DFT results

Er6MnBi2 (P-62m, hexagonal) / r²SCAN+rVV10 / formation energy: -0.56 eV/atom
SrSiF6 (R-3m, rhombohedral) / r2SCAN meta-GGA (remark: has imaginary modes) / highest phonon frequency: 840 cm-1 / highest longitudinal phonon frequency at gamma: 840 cm-1
Ir2CrGa (I4/mmm, tetragonal) / r2SCAN meta-GGA / elastic constant (C11): 397 GPa / elastic constant (C12): 161 GPa / elastic constant (C13): 206 GPa / elastic constant (C33): 341 GPa / elastic constant (C44): 155 GPa / elastic constant (C66): 165 GPa
C2H8B2F6LiNO (Cmcm, orthorhombic) / r²SCAN+rVV10 / energy above hull: 86 meV/atom / cohesive energy: 4.52 eV/atom / density: 1.80 g/cm³
Nb4V6Pt5B18 (P-3m1) / r2SCAN meta-GGA / shear modulus: 156 GPa / Young's modulus: 393 GPa
Na2YBiTeSe3 (Pm) / DFT-LDA (remark: doubtful) / hole mass (harmonic mean over directions): 0.852 m_e
K2MgZn2Se4 (C2/m, monoclinic), calculated at 300 K / r²SCAN+rVV10 / median free path (heat carriers): 4.6 nm / median speed (heat carriers): 1.9 km/s / median lifetime (heat carriers): 2.6 ps
Ca4CuP3 (P63/mmc) / r²SCAN shifted to the HSE06 gap / refractive index at long wavelengths: 2.81 / electronic permittivity: 7.90 / refractive index at 589 nm: 3.31 / birefringence at long wavelengths: 0.096 / birefringence at 589 nm: 0.043 / onset of direct absorption at 1 per μm: 1.85 eV